First-principles data

According to r2SCAN, NbPt3 [P21/m] has a conventional cell volume of 250.4 Å³ and a number of formula units Z of 4.
At the PBE level, Ga2AsP [P-4m2] shows a cell volume V of 177.9 Å³ and a number of atoms in the cell of 8.
At the r2SCAN level, TaTiW4Mo2 [P-4m2] shows a unit cell volume (8 atoms) of 127.8 Å³ and a volume per atom of 15.97 Å³.
According to r2SCAN, Sc2Te3 [R-3] has a unit-cell volume (hexagonal axes, Z = 6) of 917.7 Å³.
According to SevenNet-0 (machine-learned potential), ordered Mg0.5Hg0.5Te0.5Se0.5 [Cm] has a unit cell volume (16 atoms) of 510.5 Å³ and a volume per atom of 31.91 Å³.
At the LDA level, Na2InI3 [Immm] shows a cell volume V of 406.6 Å³ and a number of formula units Z of 2.
According to MACE-MPA-0 (machine-learned potential), Ni3Ag5Au4In4 [P-43m] has a unit-cell volume of 278.1 Å³ and a number of formula units Z of 1.
According to r²SCAN+rVV10, Sr2AuSb [Fm-3m] has a unit cell volume of 480.8 Å³ and a number of atoms in the cell of 16.
According to r²SCAN+rVV10, Sm3AlO6 [R-3] has a unit cell volume (hexagonal axes) of 831.0 Å³, a number of formula units Z of 6 and a volume per atom of 13.85 Å³.
At the MACE-MPA-0 (machine-learned potential) level, NiZnTe2 [R3m] shows a volume of the conventional unit cell (hexagonal axes, 12 atoms) of 317.5 Å³ and a volume per atom of 26.46 Å³.
At the MS1 level, TiCoAl [I4mm] shows a cell volume V of 80.74 Å³, a number of formula units Z of 2 and a volume per atom of 13.46 Å³.
At the r²SCAN+rVV10 level, karrooite (MgTi2O5) [Cmcm] shows a conventional cell volume of 361.0 Å³ and a number of formula units Z of 4.
According to SevenNet-0 (machine-learned potential), IrCo3 [Cmc21] has a unit cell volume of 187.4 Å³ and a number of atoms in the cell of 16.
According to r²SCAN+rVV10, Be3Sb2P4 [P21/m] has a unit-cell volume (Z = 8) of 1398 Å³.
At the r²SCAN+SOC level, Ta3Ge2Sn [P3m1] shows a conventional cell volume (12 atoms) of 253.6 Å³ and a volume per atom of 21.13 Å³.
At the PBEsol level, Au3AgCu2 [P4/mmm] shows a volume of the conventional unit cell (Z = 1) of 90.41 Å³.